Mg4MnSe5 (I-4) (at 300 K) was studied in r2SCAN+rVV10, where its 100 × F_cubic/F_harmonic at classical thermal displacements equals 22, its four-phonon percentage of the total scattering rate of heat-carrying phonons equals 16 and its percentage contribution of tunneling to thermal conductivity equals 1.
Within r2SCAN+U, CoO4Rb4 (P42/nmc) is found to have a hull distance of 23 meV atom⁻¹ and a mass density of 4.24 g/cm³.
Within r2SCAN, Ba2Zn2O2TeSe (P3m1) is found to have a phonon frequency ω of the mode with the highest Raman intensity of 63 cm-1, a percentage contribution of the strongest mode to the total integrated Raman intensity of 20, a scattering efficiency per unit path length and solid angle of the strongest Raman peak of 130 ×10⁻⁹ per cm per sr, a Raman scattering efficiency integrated over the whole spectrum of 620 ×10⁻⁹ per cm per sr and an average electronic dielectric constant of 5.25.
FeO6SbZr (P312) was studied in r2SCAN, where its mean atomic volume equals 12 Å³ per atom.
In2TeS2 (I41md) was studied in r2SCAN+rVV10, where its sulfur electric field gradient (Vzz) equals -4.14 ×10²¹ V/m², its electric field gradient asymmetry η at the sulfur nucleus equals 0.30, its magnitude of the S quadrupole coupling constant equals 6.95 MHz and its highest nuclear quadrupole resonance frequency of sulfur equals 3.53 MHz.
CdCl3H3O (Pnma) was studied in r2SCAN and r2SCAN+rVV10, where its electronic contribution to the dielectric constant equals 2.92, its ionic permittivity equals 4.42, its refraction index equals 1.71, its double refraction equals 0.081, its sub-bandgap reflectance equals 0.069 and its electronic polarizability αe equals 12.3 Å³ per formula unit.
Within r2SCAN, CdH6KRh (P312) is found to have a 3p orbital population per K atom (occupied states) of 6.0, a centroid of the occupied K 3p PDOS (E_VBM = 0) of -13.05 eV, a 4d orbital population per Rh atom (occupied states) of 8.4, a centroid of the occupied Rh 4d PDOS (E_VBM = 0) of -1.64 eV, a 4d orbital population per Cd atom (occupied states) of 10 and a centroid of the occupied Cd 4d PDOS (E_VBM = 0) of -7.35 eV.
Within r2SCAN, LiPaPd6 (Fm-3m) is found to have a mass density of 11.38 g/cm³, an E_hull (compound itself excluded from the hull) of 37 meV atom⁻¹, an E_coh of 4.67 eV/atom and a DOS at EF of 0.35 per eV per atom.
Within HISS, a neutral Mo-on-Hf antisite in HfZrMoIr (F-43m) (32-atom cell) is found to have an electronic density of states near the Fermi level (within about 0.4 eV) of 0.471 states/eV per atom.
Within r2SCAN, CuInSTe (Cc) is found to have a S rms displacement ⟨u²⟩^(1/2) per Cartesian component at 0 K of 5.2 pm, a S rms displacement ⟨u²⟩^(1/2) per Cartesian component at 300 K of 10.5 pm, a Cu rms displacement ⟨u²⟩^(1/2) per Cartesian component at 0 K of 5.4 pm, a Cu rms displacement ⟨u²⟩^(1/2) per Cartesian component at 300 K of 13.2 pm, an In rms displacement ⟨u²⟩^(1/2) per Cartesian component at 0 K of 4.2 pm and an In rms displacement ⟨u²⟩^(1/2) per Cartesian component at 300 K of 11.3 pm.
Within PBEsol, a neutral Bi-on-I antisite in PrBi2O4I (P4/mmm) (32-atom cell) is found to have an electronic density of states near the Fermi level (within about 0.4 eV) of 0.793 states/eV per atom, a spin polarization around the Fermi energy of 90.69 %, a total magnetization of the cell of 6.461 μB and a max. atomic spin moment ms of 1.631 μB.
Within r2SCAN, ordered Ta0.5Nb0.5 (Cmmm) is found to have a shear modulus μ of 49.2 GPa, a Young's modulus of 136 GPa, a ν of 0.38, a mass density of 12.6 g/cm³, a bulk modulus of elasticity of 189 GPa and a universal anisotropy index A^U of 0.08.
Within r2SCAN, Au8LaZn4 (I4/mmm) is found to have a ħω_p of 5.49 eV, a Fermi-surface rms average of vF of 7.96 ×10⁵ m/s, a product of electrical resistivity ρ and carrier mean free path λ of 13.5 ×10⁻¹⁶ Ω m², a plasma frequency along the direction where it is lowest of 5.39 eV, a Drude plasma energy (maximum over directions) of 5.54 eV and a ρλ product along the best axis of 13.5 ×10⁻¹⁶ Ω m².
face-centered cubic Pt(111)/hexagonal InN(0001)B, coincidence cell 2 was studied in r2SCAN+rVV10, where its d_min (film–substrate) equals 2.07 Å and its interfacial dipole energy equals 0.373 eV.
Within r2SCAN+rVV10, cubic BN(110)/orthorhombic Na2PtO2(001) is found to have a work of separation of 0.530 J m⁻², a d_min (film–substrate) of 2.48 Å and an interfacial dipole energy of 0.980 eV.
Within r2SCAN + SOC, CoRh (Pmma) is found to have a magneto-crystalline anisotropy energy density K_MCA of 0.54 MJ/m³, an E_MCA of 0.084 meV per magnetic atom, a μ₀H_a of 1.0 T, a magnetic hardness parameter of 0.61, an upper limit of the energy product of 357 kJ/m³ and a μ₀M_spin of 1.34 T.